CsNa4 (Immm) by DFT (r2SCAN) -> conventional cell volume (10 atoms) 519.9 Å³
Cs3KSc2In2O8 (C2/m) by hybrid DFT (HSE06) -> conventional cell volume (32 atoms) 514.0 Å³
FePtNi (Imm2) by EAM (force field) -> conventional cell volume 71.57 Å³, number of atoms in the cell 6, volume per atom 11.93 Å³
AlTa2W8 (C2/m) by HISS -> conventional cell volume 352.2 Å³, number of atoms in the cell 22, volume per atom 16.01 Å³
CuIn5Se8 (F-43m) by DFT (r2SCAN) -> conventional cell volume 1430 Å³, number of formula units Z 4, volume per atom 25.53 Å³
ZnMnGa4Se8 (P-4) by r2SCAN+rVV10 -> conventional cell volume 338.1 Å³, number of formula units Z 1, volume per atom 24.15 Å³
BaSr3Pt4Ni4 (Pmm2) by vdW-DF2 -> conventional cell volume (12 atoms) 252.5 Å³
Ac2CoPuO8 (P-1) by r2SCAN+U -> conventional cell volume (Z = 1) 182.2 Å³
Ti4AlC2As (P-6m2) by BEEF-vdW -> conventional cell volume 109.5 Å³, number of atoms in the cell 8
FrRbCu2Te2 (Cm) by DFT (r2SCAN) -> conventional cell volume 418.9 Å³, number of formula units Z 2, volume per atom 34.91 Å³
Rh3PtGa2 (P2/m) by HISS -> conventional cell volume 82.19 Å³, number of formula units Z 1, volume per atom 13.70 Å³
Ba4SbI5 (Immm) by DFT (r2SCAN) -> conventional cell volume (20 atoms) 985.9 Å³
Zr3Hf3GeSi2 (P-62m) by DFT (PBEsol) -> conventional cell volume (9 atoms) 171.6 Å³
SrPdAsP (Amm2) by DFT (r2SCAN) -> conventional cell volume (Z = 4) 368.2 Å³
TiAu2Cu (P4/mmm) by hybrid DFT (HSE06) -> conventional cell volume (4 atoms) 63.49 Å³
TaCu3 (P6_3/mmc) by PET-OMat-S (machine-learned potential) -> conventional cell volume (8 atoms) 107.9 Å³
ZrAuIn (P63mc) by DFT (PBEsol) -> conventional cell volume 122.4 Å³, number of atoms in the cell 6
Ca4Hf3O10 (I4/mmm) by DFT (PBEsol) -> conventional cell volume (34 atoms) 462.4 Å³, volume per atom 13.60 Å³
Ti4W5 (P-3m1) by PET-OMat-S (machine-learned potential) -> conventional cell volume 145.6 Å³, number of atoms in the cell 9, volume per atom 16.18 Å³
Sr2CoZnO2Se2 (P3m1) by r2SCAN+rVV10 (remark: not the ground state) -> conventional cell volume 160.6 Å³, number of formula units Z 1, volume per atom 20.07 Å³
MoCu5 (P2/m) by DFT (PBEsol) -> conventional cell volume 72.93 Å³, number of formula units Z 1
hcp zinc by DFT (PBEsol) -> conventional cell volume 28.76 Å³, number of atoms in the cell 2
Rb2NbSeCl5 (I4mm) by DFT (r2SCAN) -> conventional cell volume 527.2 Å³, number of formula units Z 2, volume per atom 29.29 Å³
Ca2AuP (Fm-3m) by rSCAN -> conventional cell volume 362.5 Å³, number of atoms in the cell 16, volume per atom 22.66 Å³
Hf2CBi (P63/mmc) by SevenNet-0 (machine-learned potential) -> conventional cell volume 146.0 Å³, number of formula units Z 2, volume per atom 18.25 Å³
WO3 (P-421m) by SevenNet-0 (machine-learned potential) -> conventional cell volume (16 atoms) 231.3 Å³
Cd5SSe4 (I-4) by Stillinger-Weber (force field) -> conventional cell volume 541.8 Å³, number of atoms in the cell 20
Ga5N4P (Imm2) by PET-MAD-S 1.6 (machine-learned potential) -> conventional cell volume (20 atoms) 256.0 Å³, volume per atom 12.80 Å³
LiMgSeI (R3m) by r2SCAN-L -> conventional cell volume (hexagonal axes, Z = 3) 340.6 Å³
Rb2HfSe3 (Cmcm) by r2SCAN+rVV10 -> conventional cell volume 805.0 Å³, number of formula units Z 4, volume per atom 33.54 Å³
rock-salt ScN (Fm-3m) by DFT (r2SCAN) -> conventional cell volume 91.09 Å³, number of atoms in the cell 8
hexagonal diamond Sn (P63/mmc) by DFT (PBEsol) -> conventional cell volume (4 atoms) 139.5 Å³, volume per atom 34.88 Å³